First-principles data

When the triclinic distrontium divanadate (001) surface (O-terminated, with SrO3 beneath, from the bulk band edges) is calculated with HSE06, the E_vac − E_CBM is 2.40 eV.
We ran HSE06 on the (112) surface of Zr2Pt2GaBi in I-42d (ending in Zr over Zr and Pt, from the bulk band edges) and found that its E_vac − E_CBM is 2.44 eV.
When the (100) surface of Cu3TaTe4 in P-43m (ending in half a plane of Cu over 2 Te, from the bulk band edges) is calculated with HSE06, the E_vac − E_CBM is 3.03 eV.
We ran r2SCAN on the SrAs2O6 (10-10) surface in P-31m (terminated by a half-occupied layer of SrO2, with As beneath, from the bulk band edges) and found that its E_vac − E_CBM is 2.62 eV.
We ran HISS on the ordered In0.25Ga0.75As0.25Sb0.75 (11-20) surface in R3m (d_slab = 8.6 Å) (remark: doubtful: this k-mesh is coarse for a metal) and found that its E_vac − E_CBM is 3.71 eV.
When a 2D sheet of Po2Bi2S in R-3m (2-layer) is calculated with r2SCAN+D3(BJ), the E_vac − E_CBM is 4.33 eV.
When the (001) surface of K2MnF4 in I4/mmm (ending in F over K, from the bulk band edges) is calculated with r2SCAN+U, the E_vac − E_CBM is 0.35 eV.
When the orthorhombic bismuth iron oxide (100) surface (d_slab = 11.1 Å) is calculated with r2SCAN (remark: not the ground state), the E_vac − E_CBM is 4.72 eV.
When the (001) surface of RbZnI3 in C2/m (5.8 Å film) is calculated with HSEsol, the E_vac − E_CBM is 2.02 eV.
We ran r2SCAN+rVV10 on the (0001) surface of ScSiTe3 in P-31m (ending in 3 Te over Si, from the bulk band edges) and found that its E_vac − E_CBM is 4.83 eV.
When a 2D sheet of Mg2Ga2S5 (2L, parallel orientation, S eclipsing S) is calculated with HSE06+D3, the E_vac − E_CBM is 3.60 eV.
When the ZnIn2SnP4 (110) surface in I-42m (ZnSnP2-terminated, with P beneath, from the bulk band edges) is calculated with r2SCAN, the E_vac − E_CBM is 4.38 eV.
We ran r2SCAN on the BaSr2AlO4F (112) surface in I4/mcm (terminated by a half-occupied layer of Al2F2, with O beneath, from the bulk band edges) and found that its E_vac − E_CBM is -0.22 eV.
When the (112) surface of KPb2Br5 in I4/mcm (ending in half a plane of Br over half a plane of K2Pb2, Br, half a plane of Br and Pb, from the bulk band edges) is calculated with r2SCAN+rVV10, the E_vac − E_CBM is 3.01 eV.
We ran HSE06 on the LiMg2RuH7 (0001) surface in P63/mmc (terminated by 3 H, with Mg beneath, from the bulk band edges) and found that its E_vac − E_CBM is 1.72 eV.
When a 2D sheet of B2NSb (biaxially strained in plane by +2.25%) is calculated with PBEsol, the E_vac − E_CBM is 4.42 eV.